DFT results

- anatase-type tantalum oxide nitride, temperature: 300 K: DFT-r2SCAN frequency below which heat is carried (50%) 59 cm-1, frequency below which heat is carried (90%) 211 cm-1
- InGaAl3Sb5 (indium gallium aluminum antimonide) in #8: DFT-HSE06 volume 30.3 Å³ per atom
- In3Ga5P8 (indium gallium phosphide) in #160: DFT-PBEsol volume 22.0 Å³ per atom
- BaPrMn2O5 (barium praseodymium manganese oxide) in #123: r2SCAN+U states at the Fermi level per eV per atom of its element (Ba 5d) 0.002, states at the Fermi level per eV per atom of its element (Pr 5d) 0.008, states at the Fermi level per eV per atom of its element (Mn 3d) 0.19, states at the Fermi level per eV per atom of its element (O 2p) 0.057
- CaTiBi3 intermetallic in #57: r2SCAN+rVV10 sizes of spin moments (with spin-orbit coupling, Ti) 0.42 μB
- CaScRh2 in P4/mmm: LDA (VWN)+SOC (remark: doubtful) density of states within about 0.2 eV of the Fermi level 0.417 states/eV per atom, mean Fermi velocity 6.083 10⁵ m/s
- Y5Ir2Bi intermetallic in #140: DFT-r2SCAN elastic constant (C11) 101 GPa, elastic constant (C12) 55.5 GPa, elastic constant (C13) 53.2 GPa, elastic constant (C33) 57.2 GPa, elastic constant (C44) 29.2 GPa, elastic constant (C66) 26.5 GPa
- CsIrTe2 (cesium iridium telluride) in #194: DFT-r2SCAN mean electron mass 0.26 electron masses
- Ba3NiIr2O9 (barium nickel iridium oxide) in #194, (0001) slab, outermost layer BaO3, subsurface Ir: DFT-r2SCAN work function 3.93 eV
- TaNi7 in P-6m2: DFT-r2SCAN largest atomic moment 0.66 μB, magnetisation 0.00 T, size of the spin polarisation at Fermi level 0.00 %, lead of parallel spins over the best other order -5 meV per magnetic atom
- cubic Si(111) covered by orthorhombic Ta3N5(001): r2SCAN+rVV10 shortest distance across 1.77 Å
- Sc2B3C in #25: DFT-r2SCAN elastic constant (C44) 212 GPa, elastic constant (C55) 253 GPa, elastic constant (C66) 213 GPa